r2SCAN shifted to the HSE06 gap run on orthorhombic IrTlNa2F8 in Cmmm finished: static index of refraction (electronic only) = 1.76, high-frequency dielectric constant = 3.11, RI at 589 nm = 2.07, optical birefringence (λ → ∞) = 0.512, optical birefringence at 589 nm = 1.162, photon energy hν at the 1 per micron onset of direct absorption = 1.72 eV
r2SCAN shifted to the HSE06 gap run on InNbO4 in Cmcm finished: static index of refraction (electronic only) = 1.92, high-frequency dielectric constant = 3.68, RI at 589 nm = 1.95, optical birefringence (λ → ∞) = 0.084, optical birefringence at 589 nm = 0.088, Abbe coefficient = 38
r2SCAN+rVV10 shifted to the HSE06 gap run on orthorhombic ordered CaSe0.8S0.2 in Immm finished: static index of refraction (electronic only) = 2.23, high-frequency dielectric constant = 4.96, RI at 589 nm = 2.33, optical birefringence (λ → ∞) = 0.001, optical birefringence at 589 nm = 0.002, Abbe coefficient = 16
r2SCAN shifted to the HSE06 gap run on monoclinic gallium niobate in C2/m finished: static index of refraction (electronic only) = 2.01, high-frequency dielectric constant = 4.05, RI at 589 nm = 2.06, optical birefringence (λ → ∞) = 0.069, optical birefringence at 589 nm = 0.074, Abbe coefficient = 33